Simulation summary

formula; space group; method; result
KCrAs2O7; P-1, No. 2; r2SCAN+U shifted to the HSE06 gap; "n at 589 nm along the indicatrix axis 34° from the crystallographic c axis 1.76; index of refraction at 26° to the a-axis for a wavelength of 589 nm 1.76; refractive index at 589 nm in a direction 38° from the b axis 1.79"
Na2SnSiS4; Pmn21, No. 31; r2SCAN+rVV10 shifted to the HSE06 gap; "index of refraction for a-polarized light (589 nm) 2.85; refractive index for 589 nm light polarised parallel to the b-axis 2.30; n (E ∥ c, λ = 589 nm) 2.42"
Ba4Tb2Cd3S10; Cmc21, No. 36; r2SCAN+rVV10 shifted to the HSE06 gap; "index of refraction for a-polarized light (589 nm) 2.47; refractive index for 589 nm light polarised parallel to the b-axis 2.43; n (E ∥ c, λ = 589 nm) 2.45"
Cs2Ca2BiAs; P4mm, No. 99; r2SCAN+rVV10 shifted to the HSE06 gap; "refractive index perpendicular to the c axis at 589 nm 3.08; n (E ∥ c, λ = 589 nm) 3.10"
Ag2Nb4O11; R3c, No. 161; r2SCAN shifted to the HSE06 gap; "refractive index perpendicular to the c axis at 589 nm 2.41; n (E ∥ c, λ = 589 nm) 2.49"
C21H16N2O; Cc, No. 9; r2SCAN+rVV10 shifted to the HSE06 gap; "RI (λ = 589 nm, ⊥ ab plane) 1.89; refractive index for 589 nm light polarised parallel to the b-axis 2.20; index of refraction for a-polarized light (589 nm) 2.53"
Ba3SrNb2O9; P-3m1; r2SCAN shifted to the HSE06 gap; "refractive index perpendicular to the c axis at 589 nm 2.10; n (E ∥ c, λ = 589 nm) 2.05"
C14H16N2O; P-1, No. 2; r2SCAN+rVV10 shifted to the HSE06 gap; "index of refraction at 40° to the a-axis for a wavelength of 589 nm 1.63; n at 589 nm along the indicatrix axis 39° from the crystallographic c axis 1.80; refractive index at 589 nm in a direction 29° from the b axis 2.36"
SrBi2O6; P-31m, No. 162; r2SCAN shifted to the HSE06 gap; "refractive index perpendicular to the c axis at 589 nm 2.12; n (E ∥ c, λ = 589 nm) 2.04"
RaHAt; P4/nmm; r2SCAN shifted to the HSE06 gap with spin–orbit coupling; "refractive index perpendicular to the c axis at 589 nm 2.25; n (E ∥ c, λ = 589 nm) 2.27"
C9H12ClN3O4; P-1; r2SCAN+rVV10 shifted to the HSE06 gap; "refractive index at 589 nm in a direction 38° from the b axis 1.55; n at 589 nm along the indicatrix axis 35° from the crystallographic c axis 1.95; index of refraction at 45° to the a-axis for a wavelength of 589 nm 2.20"
BaH2Cl4; Fddd, No. 70; r2SCAN+rVV10 shifted to the HSE06 gap; "index of refraction for a-polarized light (589 nm) 1.76; refractive index for 589 nm light polarised parallel to the b-axis 1.75; n (E ∥ c, λ = 589 nm) 1.61"